Computed values

selenium [#67]; rVV10 (remark: doubtful: it relaxed to a cell whose proportions differ from the given one's by over 8%); unit cell volume (8 atoms) 239.9 Å³; volume per atom 29.99 Å³
Mg3CoMn6O16 [#156]; DFT-r2SCAN (remark: not the ground state); volume of the unit cell 263.3 Å³; number of atoms in the cell 26; volume per atom 10.13 Å³
Gd2O3 [R-3m]; DFT-r2SCAN; unit cell volume (hexagonal axes) 1067 Å³; number of atoms in the cell 75
Zr2Pd [#69]; DFT-r2SCAN; cell volume V (12 atoms) 240.3 Å³
Pt4GeSi [#12]; MACE-MPA-0 (machine-learned potential); volume of the unit cell 379.4 Å³; number of formula units Z 4
Pb2GaSbO6 [#123]; DFT-PBEsol; unit cell volume 125.3 Å³; number of atoms in the cell 10
SrZnAsF [#129]; r2SCAN+rVV10; volume of the conventional unit cell 150.6 Å³; number of atoms in the cell 8; volume per atom 18.83 Å³
Mo2Ag2CuAl3 [#99]; DFT-r2SCAN; unit cell volume 121.2 Å³; number of formula units Z 1
Zr2AuIn3 [#166]; vdW-DF-cx; unit cell volume (hexagonal axes, 18 atoms) 378.2 Å³
V3MnCP2 [#189]; DFT-PBE; volume of the conventional unit cell (21 atoms) 244.4 Å³
Ag2FeNi3O8 [R-3m]; DFT-PBEsol; cell volume (hexagonal axes) 436.7 Å³; number of atoms in the cell 42
InAlP2S8 [P222]; optB86b-vdW; cell volume V 319.2 Å³; number of formula units Z 1
SrLa7Al8O24 [#221]; DFT-r2SCAN; cell volume V 434.4 Å³; number of formula units Z 1
W2AlSi3 [P4mm]; mBEEF; volume of the conventional unit cell (Z = 1) 81.32 Å³
ScGaN2 [R-3m]; r2SCAN-L; cell volume V (hexagonal axes) 125.4 Å³; number of formula units Z 3
AuSnSb [#5]; TM (remark: doubtful: it relaxed to a cell whose proportions differ from the given one's by over 8%); conventional cell volume 306.9 Å³; number of formula units Z 4
La2CoNiSe6 [#148]; AM05; unit-cell volume (hexagonal axes, 30 atoms) 615.5 Å³
antiperovskite Ho3SnC; DFT-PBEsol; unit cell volume (5 atoms) 110.2 Å³
Mg4Rh2PtAu [#166]; DFT-r2SCAN; unit-cell volume (hexagonal axes, 24 atoms) 367.5 Å³
La2TiFeS6 [#225]; DFT-PBEsol; volume of the conventional unit cell 749.6 Å³; number of atoms in the cell 40
Mn2FeTe3 [R32]; PET-OMat-S (machine-learned potential); volume of the unit cell (hexagonal axes) 777.4 Å³; number of formula units Z 6; volume per atom 21.59 Å³
MgHfSiO5 [#9]; DFT-PBEsol; conventional cell volume 390.0 Å³; number of formula units Z 4
wurtzite beryllium telluride [#186]; DFT-r2SCAN; conventional cell volume 90.56 Å³; number of formula units Z 2; volume per atom 22.64 Å³
In2PAs [#156]; PBE+D3; conventional cell volume (4 atoms) 110.5 Å³
Ir2Rh3Pt2 [P-1]; DFT-HSE06; unit cell volume 98.50 Å³; number of formula units Z 1
carbon disulfide [#60]; optB88-vdW; unit cell volume (12 atoms) 307.7 Å³; volume per atom 25.64 Å³
Ga5AlN6 [#8]; GFN1-xTB (tight binding); unit cell volume (Z = 2) 308.4 Å³; volume per atom 12.85 Å³
rock-salt magnesium telluride; DFT-r2SCAN; unit cell volume 210.0 Å³; number of formula units Z 4; volume per atom 26.26 Å³
Sb2Te2Se [#160]; r2SCAN+D4; volume of the unit cell (hexagonal axes, 30 atoms) 934.2 Å³
Ga3Al2As5 [#119]; DFT-HSE06; unit-cell volume 457.1 Å³; number of formula units Z 2; volume per atom 22.86 Å³
NpGa2Ge [P4/mmm]; DFT-r2SCAN; cell volume V (4 atoms) 77.52 Å³
RbGd2CuSe4 [#63]; DFT-PBE; unit cell volume 877.8 Å³; number of atoms in the cell 32